r²SCAN predicts that MnPtAuZn (#99) has an energy above the convex hull of 8 meV atom⁻¹, a cohesive energy of 3.94 eV per atom, a density of states at the Fermi energy of 0.27 per eV per atom, a bare Sommerfeld coefficient of 2.52 mJ/(mol K²), a theoretical density of 14.02 g/cc and an energy of formation including the spin-orbit interaction of -0.482 eV per atom.

r²SCAN predicts that Mg7Zn (I4/mmm) has an energy above the convex hull of 43 meV atom⁻¹, a cohesive energy of 1.67 eV per atom, a density of states at the Fermi energy of 0.38 per eV per atom, a bare Sommerfeld coefficient of 7.12 mJ/(mol K²) and a theoretical density of 2.30 g/cc.

r²SCAN gives ScPd7Ge2 (#139) an energy above the convex hull of 32 meV atom⁻¹, a cohesive energy of 4.70 eV per atom, a density of states at the Fermi energy of 0.30 per eV per atom, a bare Sommerfeld coefficient of 7.0 mJ/(mol K²) and a theoretical density of 9.64 g/cc.

r²SCAN gives Ti3SnCN (#164) an energy above the convex hull of 38 meV atom⁻¹, a cohesive energy of 6.10 eV per atom, a density of states at the Fermi energy of 0.46 per eV per atom, a bare Sommerfeld coefficient of 6.54 mJ/(mol K²), a theoretical density of 6.16 g/cc and an energy of formation including the spin-orbit interaction of -1.144 eV per atom.

r²SCAN gives La3FeC4 (#12) an energy above the convex hull of 38 meV atom⁻¹, a cohesive energy of 6.10 eV per atom, a density of states at the Fermi energy of 0.31 per eV per atom, a bare Sommerfeld coefficient of 5.84 mJ/(mol K²) and a theoretical density of 6.25 g/cc.

r²SCAN predicts that Nb4CoRu5 (#12) has an energy above the convex hull of 22 meV atom⁻¹, a cohesive energy of 6.44 eV per atom, a density of states at the Fermi energy of 0.42 per eV per atom, a bare Sommerfeld coefficient of 9.9 mJ/(mol K²) and a theoretical density of 10.23 g/cc.

r²SCAN predicts that Y2CoIr3Si4 (#115) has an energy above the convex hull of 59 meV atom⁻¹, a cohesive energy of 6.31 eV per atom, a density of states at the Fermi energy of 0.51 per eV per atom, a bare Sommerfeld coefficient of 12.1 mJ/(mol K²), a theoretical density of 9.51 g/cc and an energy of formation including the spin-orbit interaction of -1.010 eV per atom.

r²SCAN+rVV10 predicts that PrAuSb2 (#129) (remark: 4f levels left out) has an energy above the convex hull of 31 meV atom⁻¹, a density of states at the Fermi energy of 0.29 per eV per atom, a bare Sommerfeld coefficient of 2.72 mJ/(mol K²), a theoretical density of 9.49 g/cc and an energy of formation including the spin-orbit interaction of -0.810 eV per atom.

r²SCAN gives W5Sb4 (#87) an energy above the convex hull of 382 meV atom⁻¹, a cohesive energy of 5.18 eV per atom, a density of states at the Fermi energy of 0.52 per eV per atom, a bare Sommerfeld coefficient of 11.16 mJ/(mol K²), a theoretical density of 13 g/cc and an energy of formation including the spin-orbit interaction of 0.403 eV per atom.

r²SCAN predicts that AgAu4Sn (#12) has an energy above the convex hull of 61 meV atom⁻¹, a cohesive energy of 3.33 eV per atom, a density of states at the Fermi energy of 0.30 per eV per atom, a bare Sommerfeld coefficient of 4.32 mJ/(mol K²), a theoretical density of 15.22 g/cc and an energy of formation including the spin-orbit interaction of -0.014 eV per atom.

r²SCAN gives Cu4AgAu3 (#139) an energy above the convex hull of 32 meV atom⁻¹, a cohesive energy of 3.61 eV per atom, a density of states at the Fermi energy of 0.28 per eV per atom, a bare Sommerfeld coefficient of 5.36 mJ/(mol K²), a theoretical density of 13.65 g/cc and an energy of formation including the spin-orbit interaction of -0.034 eV per atom.

r²SCAN+rVV10 predicts that Ba4GeBr3 (P2/c) has an energy above the convex hull of 0.0 meV atom⁻¹, a cohesive energy of 3.87 eV per atom, a density of states at the Fermi energy of 0.35 per eV per atom, a bare Sommerfeld coefficient of 6.64 mJ/(mol K²) and a theoretical density of 4.77 g/cc.